Q: What does r²SCAN with HSE06 band edges give for nitrogen at the oxygen position in Sr2YSbO6 [P21/c] (site 4e at 0.27 0.7 0.04)?
A: The transition level above valence band (+1/0) is 1.52 eV, the transition level below conduction band (+1/0) is 4.25 eV, the transition level above valence band (0/-1) is 2.52 eV and the transition level below conduction band (0/-1) is 3.26 eV.